crystal, space group, method, magnetic moment per atom [μ_B/atom]
Pb₂HgNpO₆, R3, r2SCAN meta-GGA, 0.00